Calculated properties

Calculations on CsMg4P3 in P4/mmm with DFT (LDA) yield a unit cell volume of 190.9 Å³ and a number of atoms in the cell of 8.
Calculations on BaMnSTe in Pmm2 with DFT-PBEsol yield a unit cell volume (8 atoms) of 224.3 Å³.
Calculations on PtGeO2 in P4/nmm with rev-vdW-DF2 yield a unit cell volume (8 atoms) of 104.1 Å³.
With DFT-r2SCAN, we obtain for Y4Sn3Ge in Cm a unit cell volume of 422.0 Å³ and a number of formula units Z of 2.